r²SCAN run on InS (space group P6_3/mmc, #194) finished: ρ_calc = 4.43 g cm⁻³, E_hull (compound itself excluded from the hull) = -41 meV per atom, atomization energy per atom = 3.38 eV atom⁻¹; vs experimental value: InS (Pnnm): density = 5.18 g/cm³
r2SCAN+rVV10 run on KNbTe2 (space group P-6m2, #187) finished: ρ_calc = 5.76 g cm⁻³, atomization energy per atom = 3.95 eV atom⁻¹
PBE run on B2F2O3Sr (space group P31m, #157) finished: ρ_calc = 3.93 g cm⁻³, E_hull (compound itself excluded from the hull) = 26 meV per atom, atomization energy per atom = 6.15 eV atom⁻¹
r²SCAN run on ilmenite NaNbO3 finished: ρ_calc = 4.25 g cm⁻³, E_hull (compound itself excluded from the hull) = -49 meV per atom, atomization energy per atom = 5.95 eV atom⁻¹; vs experimental value: NaNbO3 (perovskite type): density = 4.556 g/cm³ (X-ray cell volume)
r²SCAN run on Ba2CsInO9Pa2 (space group P3m1, #156) finished: ρ_calc = 7.52 g cm⁻³, E_hull (compound itself excluded from the hull) = 19 meV per atom, atomization energy per atom = 6.21 eV atom⁻¹
HSE06 run on Ba18Dy7Ga5O36 (space group Amm2, #38) finished: ρ_calc = 6.67 g cm⁻³, E_hull (compound itself excluded from the hull) = 66 meV per atom
PBE run on HfGeTe (space group P4/nmm) finished: ρ_calc = 9.69 g cm⁻³, E_hull (compound itself excluded from the hull) = 10 meV per atom, atomization energy per atom = 4.84 eV atom⁻¹, electronic DOS g(EF) = 0.15 per eV per atom; vs experimental value: density = 9.88 g/cm³ (tetragonal, X-ray density)
r²SCAN run on HfMnS2 (space group P6_3/mmc, #194) finished: ρ_calc = 7.29 g cm⁻³, E_hull (compound itself excluded from the hull) = 57 meV per atom, atomization energy per atom = 5.22 eV atom⁻¹, electronic DOS g(EF) = 0.13 per eV per atom